C17H20ClN [P21, No. 4] | r²SCAN+rVV10 | volume per atom: 9.4 A^3/atom
HfRu2In [P4/mmm, No. 123] | optB88-vdW | volume per atom: 16.9 A^3/atom
Tl2TiBr6 [C2/m, No. 12] | r²SCAN | volume per atom: 31.2 A^3/atom
Ti2MoIn [Fm-3m, No. 225] | r²SCAN | volume per atom: 17.1 A^3/atom